We ran r²SCAN with HSE06's shift on glassy Ge33S37Se30 (remark: a learned potential made the glass) and found that its real part of the refractive index at 1550 nm is 2.255. We ran r²SCAN with HSE06's shift on glassy Ge40Se15Te45 (remark: a learned potential made the glass) and found that its real part of the refractive index at 1550 nm is 4.160. We ran r²SCAN with HSE06's shift on amorphous Ge15S50Te35 (remark: a learned potential made the glass) and found that its real part of the refractive index at 1550 nm is 3.164. We ran r²SCAN with HSE06's shift on glassy S18Si31Te51 (remark: a learned potential made the glass) and found that its real part of the refractive index at 1550 nm is 2.672.